Te3Tl2 (space group Cc)
functional: HSE06
calculated band gap: 0.73 eV
measured: Te3Tl2 (C2/c): band gap = 0.7 eV

In2Pd4SrY(10-10) slab (space group P-6m2), SrPd2 termination above YPd2
functional: r2SCAN
work function: 3.20 eV

(TiO2)0.9(ZnO)0.1 glass
functional: r²SCAN+rVV10
remark: a learned potential made the glass
density: 4.109 g/cm³
Young's modulus: 119.817 GPa
mean coordination of the cations: 5.628
mean bond length: 1.946 Å
formation energy: -3.172 eV/atom

Cd2Hg2S2Se3Zn (space group Cm), +1% equibiaxial strain in (100)
functional: r2SCAN
volume: 26.6 Å³/atom